Calculated properties

r2SCAN predicts that NaPb2IO6 (P21/c) has a mean on site force constant (Na) of 62 N/m, a mean on site force constant (Pb) of 83 N/m, a mean on site force constant (I) of 826 N/m and a mean on site force constant (O) of 190 N/m.
r2SCAN+rVV10 predicts that K2CaMgSb2 (P-4m2) has a mean on site force constant (K) of 22 N/m, a mean on site force constant (Ca) of 95 N/m, a mean on site force constant (Mg) of 52 N/m and a mean on site force constant (Sb) of 74 N/m.
r2SCAN predicts that CoSF (#10) has a mean on site force constant (Co) of 169 N/m, a mean on site force constant (S) of 197 N/m and a mean on site force constant (F) of 86 N/m.
r2SCAN gives Ca$_{3}$Zr$_{2}$SnN$_{6}$ (#12) a mean on site force constant (Ca) of 150 N/m, a mean on site force constant (Zr) of 242 N/m, a mean on site force constant (Sn) of 211 N/m and a mean on site force constant (N) of 169 N/m.
r2SCAN+rVV10 predicts that SnSe (P21/m) has a mean on site force constant (Sn) of 63 N/m and a mean on site force constant (Se) of 73 N/m.
r2SCAN gives TaMnIrAl (F-43m) a mean on site force constant (Ta) of 293 N/m, a mean on site force constant (Mn) of 207 N/m, a mean on site force constant (Ir) of 281 N/m and a mean on site force constant (Al) of 162 N/m.
r2SCAN predicts that MgZn$_{2}$Se$_{3}$ (#9) has a mean on site force constant (Mg) of 101 N/m, a mean on site force constant (Zn) of 96 N/m and a mean on site force constant (Se) of 129 N/m.
r2SCAN gives marcasite-type ruthenium ditelluride a mean on site force constant (Ru) of 234 N/m and a mean on site force constant (Te) of 185 N/m.
r2SCAN predicts that TaO2 (I41/a) has a mean on site force constant (Ta) of 434 N/m and a mean on site force constant (O) of 222 N/m.
r2SCAN+U predicts that Ba2NiRuO6 (R-3m) has a mean on site force constant (Ba) of 81 N/m, a mean on site force constant (Ni) of 190 N/m, a mean on site force constant (Ru) of 547 N/m and a mean on site force constant (O) of 151 N/m.
r2SCAN+U predicts that O3-potassium chromite has a mean on site force constant (K) of 80 N/m, a mean on site force constant (Cr) of 327 N/m and a mean on site force constant (O) of 194 N/m.
r2SCAN gives FeB-type YPt (Pnma) a mean on site force constant (Y) of 105 N/m and a mean on site force constant (Pt) of 93 N/m.